CuDyEuS3 (Pnma, no. 62) / r2SCAN / electrons per atom (filled shells, Eu 5d): 1.4 / electrons per atom (filled shells, Eu 4f): 6.9 / band centre from the valence band top (filled shells, Eu 4f): -0.07 eV / electrons per atom (filled shells, Dy 5d): 2.0 / electrons per atom (filled shells, Cu 3d): 9.7 / band centre from the valence band top (filled shells, Cu 3d): -3.24 eV
Ca4Pd (I41/amd) / r2SCAN / electrons per atom (filled shells, Pd 4d): 9.7 / band centre from the Fermi level (filled shells, Pd 4d): -3.21 eV